Calculations on an As-on-Ga antisite defect in chalcopyrite Ga₂SbAs with r²SCAN+rVV10 with HSE06 band edges yield a no. of unpaired e⁻ (charge +2) of 0.00, a no. of unpaired e⁻ (charge +1) of 1 and a no. of unpaired e⁻ (charge 0) of 0.00. Calculations on an interstitial Li atom in beta-Mg₂P₂O₇ with r²SCAN with HSE06 band edges (remark: further charges may be stable) yield a no. of unpaired e⁻ (charge +1) of 0.00 and a no. of unpaired e⁻ (charge 0) of 1. Calculations on C replacing P in β-CdP₂ [P4₃2₁2] (8b position, fractional coordinates 0.02, 0.02, 0.63) with r²SCAN with HSE06 band edges yield a no. of unpaired e⁻ (charge +1) of 0.00, a no. of unpaired e⁻ (charge 0) of 1 and a no. of unpaired e⁻ (charge -1) of 0.00. Calculations on a Cu-on-Nb antisite defect in Cu₆TaNbSe₈ [F4̄3m] with r²SCAN with HSE06 band edges yield a no. of unpaired e⁻ (charge +1) of 1, a no. of unpaired e⁻ (charge -1) of 3 and a no. of unpaired e⁻ (charge -2) of 2.